Simulation summary

compound; symmetry; method; wavenumber of the lowest-lying q = 0 optical phonon computed with an ML potential (negative for an unstable mode) [cm-1]; ML-potential frequency of the top Gamma-point phonon excluding the LO shift [cm-1]; lowest phonon frequency at cell-doubling wavevectors from a machine-learning potential (negative if imaginary) [cm-1]; imaginary soft-mode frequency from an ML potential (most negative value, 0 if none) [cm-1]; upper limit of the phonon spectrum predicted by an ML potential [cm-1]; average phonon frequency from a machine-learning interatomic potential [cm-1]
monoclinic Y11Ga20CrO48; C2, #5; a learned potential, harmonic, on a structure that the potential relaxed and DFT didn't; 16; 815; 25; 0; 819; 378